Calculated properties

We ran r2SCAN, for the best-conducting or the mean polarisation on magnesium titanium nitride (MgTi<sub>3</sub>N<sub>4</sub>) (space group Cmmm) (remark: above a zero of ε1 at 1.88 eV that is too damped to count) and found that its energy ħω_pl of the lowest plasma resonance (highest-conductivity or mean polarisation) is 11.71 eV.
When brucite (MgO<sub>2</sub>H<sub>2</sub>) is calculated with r2SCAN meta-GGA, the crystal density is 2.42 g/cc, the decomposition energy ΔE<sub>d</sub> (compound minus competing phases) is -20 meV per atom and the cohesive energy is 4.28 eV/atom. As measured, it has a density of 2.36 g/cm³ (brucite) and a cohesive energy of 2007 kJ/mol (standard enthalpy of atomisation).
We ran r2SCAN meta-GGA on yttrium manganese boride (YMnB<sub>4</sub>) (space group Cmmm) and found that its theoretical electronic band gap is 0.00 eV.
When Ac<sub>2</sub>RaTe<sub>3</sub>S<sub>3</sub> (space group P2<sub>1</sub>/m) is calculated with r2SCAN+rVV10, the width of the transparency window above the lowest plasmon is 0.40 eV, the hyperbolic bandwidth is 2.23 eV, the C* value in CIELAB colour space is 54, the color coordinate L* is 80, the a* is -7 and the b* (yellowness/blueness) is 54.